Calculated properties

Crystal, Space group, Functional, Cell volume (9 atoms) [Å³], Volume per atom [Å³]
HfAlSi, P-62m, GGA-PBEsol, 146.0, 16.22